DFT results

Crystal; Symmetry; Theory; Interband imaginary permittivity ε″ at 0.5 eV; Interband imaginary permittivity ε″ at 0.75 eV; Interband imaginary permittivity ε″ at 1 eV; Interband imaginary permittivity ε″ at 1.25 eV; Interband imaginary permittivity ε″ at 1.5 eV; Interband imaginary permittivity ε″ at 2 eV
Y₄IrIn₃; P4/mmm; r2SCAN meta-GGA; 53; 36; 29; 26; 21; 16